compound & space group & theory & result \\
\hline
Nb6PdPt & Pm-3 & DFT-PBEsol & volume of the unit cell (8 atoms) 134.9 Å³ \\
chalcopyrite ZnGeP2 & I-42d & DFT-r2SCAN & volume of the unit cell (Z = 4) 317.9 Å³ \\
Ba$_{15}$Cu$_{8}$ScO$_{24}$ & P1, No. 1 & r²SCAN+U & volume of the unit cell (Z = 1) 814.6 Å³ \\
α-CsPbCl$_{3}$ & - & DFT-PBE & volume of the unit cell 189.2 Å³; number of formula units Z 1 \\
Ni$_{4}$ZnAl & C2/m, No. 12 & DFT-r2SCAN & volume of the unit cell 134.9 Å³; number of atoms in the cell 12 \\
Li2CdSiTe4 & I-42m & rMS-RPBEl & volume of the unit cell 507.1 Å³; number of formula units Z 2 \\
defect chalcopyrite HgGa$_{2}$Se$_{4}$ & - & r²SCAN+rVV10 & volume of the unit cell (14 atoms) 357.1 Å³ \\
rock-salt ScP & - & AM05 & volume of the unit cell (8 atoms) 144.7 Å³ \\
Cs$_{2}$GeP$_{2}$ & Ibam, No. 72 & r²SCAN+SOC & volume of the unit cell 693.2 Å³; number of atoms in the cell 20 \\
KBaSF & P4/nmm, No. 129 & PET-MAD-S 1.6 (machine-learned potential) & volume of the unit cell (8 atoms) 205.9 Å³ \\
CaSi(PO$_{4}$)$_{2}$ & C2/m, No. 12 & DFT-r2SCAN & volume of the unit cell 263.5 Å³; number of atoms in the cell 24 \\
Zn$_{3}$GaAlN$_{4}$ & Cc, No. 9 & PBE+D3(BJ) & volume of the unit cell 511.4 Å³; number of atoms in the cell 36 \\